Simulation summary

formula	space group	functional	conventional cell volume (12 atoms) [Å³]
Sr2CuO3	Immm	DFT-r2SCAN	173.6